{"compound": "CsYCoCl₆", "space_group": "C2, no. 5", "method": "r²SCAN+U+rVV10", "saturation magnetization [T]": 0.12}
{"compound": "TiMnFeGa", "space_group": "F4̄3m, no. 216", "method": "r²SCAN", "saturation magnetization [T]": 0.91, "spin polarization at EF [%]": -7}
{"compound": "TiCuGa", "space_group": "Imma", "method": "r²SCAN", "saturation magnetization [T]": 0.35, "spin polarization at EF [%]": 7}
{"compound": "Zr2CrAl3", "space_group": "P63/mmc", "method": "r²SCAN", "saturation magnetization [T]": 0.26, "spin polarization at EF [%]": 17}
{"compound": "La₈IrSn₂", "space_group": "C2/m, no. 12", "method": "r²SCAN", "saturation magnetization [T]": 0.023, "spin polarization at EF [%]": 6}
{"compound": "Tl₂MnCl₅", "space_group": "Cm, no. 8", "method": "r²SCAN+U+rVV10", "saturation magnetization [T]": 0.21}
{"compound": "Tl2UI4Br2", "space_group": "C2/m", "method": "r²SCAN+U", "saturation magnetization [T]": 0.061}
{"compound": "Mg₃₀CoCrO₃₂", "space_group": "P4/mmm, no. 123", "method": "r²SCAN+U", "saturation magnetization [T]": 0.098}
{"compound": "Np₂O₄F", "space_group": "R3̄m, no. 166", "method": "r²SCAN", "saturation magnetization [T]": 0.62, "spin polarization at EF [%]": 100}
{"compound": "La₄Co₇Ge₆", "space_group": "Im3̄m, no. 229", "method": "r²SCAN", "saturation magnetization [T]": 0.037, "spin polarization at EF [%]": 3}
{"compound": "ScV₄Si₃", "space_group": "Amm2, no. 38", "method": "r²SCAN", "saturation magnetization [T]": 0.013, "spin polarization at EF [%]": -15}
{"compound": "WNi₁₄Cu", "space_group": "P4/mmm, no. 123", "method": "r²SCAN", "saturation magnetization [T]": 0.48, "spin polarization at EF [%]": -69}
{"compound": "Co₃Ni", "space_group": "P6̄m2, no. 187", "method": "r²SCAN", "saturation magnetization [T]": 1.67, "spin polarization at EF [%]": -65}
{"compound": "hexagonal MnNiGa", "space_group": "P63/mmc", "method": "r²SCAN", "saturation magnetization [T]": 1.19, "spin polarization at EF [%]": -3}
{"compound": "K3Na2AlF9", "space_group": "P-3m1", "method": "r²SCAN", "saturation magnetization [T]": 0.056, "spin polarization at EF [%]": -97}
{"compound": "Hg₃PaTe₂Cl₆", "space_group": "P2₁/c, no. 14", "method": "r²SCAN+rVV10", "saturation magnetization [T]": 0.032}
{"compound": "CuMnBr₄", "space_group": "P2, no. 3", "method": "r²SCAN+U+rVV10", "saturation magnetization [T]": 0.31, "spin polarization at EF [%]": 100}
{"compound": "FePd14Au", "space_group": "Amm2", "method": "r²SCAN", "saturation magnetization [T]": 0.40, "spin polarization at EF [%]": -74}
{"compound": "TlCoSbCl₆", "space_group": "P312, no. 149", "method": "r²SCAN+U+rVV10", "saturation magnetization [T]": 0.13}
{"compound": "HfNi7As2", "space_group": "I4/mmm", "method": "r²SCAN", "saturation magnetization [T]": 0.068, "spin polarization at EF [%]": 7}
{"compound": "Mn4GeSe8", "space_group": "F-43m", "method": "r²SCAN", "saturation magnetization [T]": 0.60, "spin polarization at EF [%]": 66}
{"compound": "Cs₄LiCa₃Br₁₂", "space_group": "Im3̄m, no. 229", "method": "r²SCAN+rVV10", "saturation magnetization [T]": 0.016, "spin polarization at EF [%]": -63}
{"compound": "NiCo₂FeSe₆", "space_group": "R3, no. 146", "method": "r²SCAN", "saturation magnetization [T]": 0.21, "spin polarization at EF [%]": 13}
{"compound": "perovskite YbCoO₃", "method": "r²SCAN+U", "saturation magnetization [T]": 0.23}
{"compound": "Y₃VPt₁₂", "space_group": "P4/mmm, no. 123", "method": "r²SCAN", "saturation magnetization [T]": 0.038, "spin polarization at EF [%]": 17}
{"compound": "Y₃Ni₈Cu", "space_group": "R3m, no. 160", "method": "r²SCAN", "saturation magnetization [T]": 0.060, "spin polarization at EF [%]": -28}
{"compound": "TlNiP₃O₉", "space_group": "R3, no. 146", "method": "r²SCAN+U", "saturation magnetization [T]": 0.11}
{"compound": "KCu₃P₃O₈F₆", "space_group": "C2/c, no. 15", "method": "r²SCAN+U", "saturation magnetization [T]": 0.13}
{"compound": "Na₃YTi₂Te₆", "space_group": "C2/m, no. 12", "method": "r²SCAN+rVV10", "saturation magnetization [T]": 0.069, "spin polarization at EF [%]": 100}
{"compound": "CuSeO4·5H2O", "space_group": "P-1", "method": "r²SCAN+U+rVV10", "saturation magnetization [T]": 0.064}
{"compound": "iron(IV) fluoride (FeF₄)", "space_group": "I4₁/a, no. 88", "method": "r²SCAN+U", "saturation magnetization [T]": 0.00, "energy of the lowest non-ferromagnetic order relative to the ferromagnetic state [meV per magnetic atom]": -17}
{"compound": "Rb₂Pu₃AsO₁₂", "space_group": "P1̄, no. 2", "method": "r²SCAN+U", "saturation magnetization [T]": 0.26}